Within DFT-r2SCAN, Zn$_{2}$RhNi [Fm$\bar{3}$m] is found to have a rigidity modulus of 70 GPa and a Young's modulus E of 187 GPa.
Within r2SCAN+rVV10, ScPb$_{2}$CsO$_{6}$ [P$\bar{3}$1m] is found to have a rigidity modulus of 20 GPa and a Young's modulus E of 52 GPa.
Within DFT-r2SCAN, fcc thorium is found to have a rigidity modulus of 42 GPa and a Young's modulus E of 100 GPa. Experiment gives it a shear modulus of 28.3 GPa and a Young's modulus of 78.3 GPa (polycrystal, 298 K).
Pd$_{2}$ScGe [Pnma] was studied in DFT-r2SCAN, where its rigidity modulus equals 47.1 GPa and its Young's modulus E equals 127 GPa.